Within r2SCAN, B2 Pt1 Rh4 (No. 46) is found to have a R(450 nm) of 58 %, a R(550 nm) of 62 %, a R(633 nm) of 67 % and a R(650 nm) of 68 %.
Within r2SCAN, ordered Mg₀.₅Zn₀.₅Al₂ (No. 36) is found to have a R(450 nm) of 88 %, a R(550 nm) of 86 %, a R(633 nm) of 84 % and a R(650 nm) of 84 %.
Within r2SCAN, Cu1 Pt3 Y4 (No. 25) is found to have a R(450 nm) of 46 %, a R(550 nm) of 42 %, a R(633 nm) of 47 % and a R(650 nm) of 50 %.
Sr2LaSb2 (P-3m1) was studied in r²SCAN+rVV10, where its R(450 nm) equals 33 %, its R(550 nm) equals 40 %, its R(633 nm) equals 36 % and its R(650 nm) equals 35 %.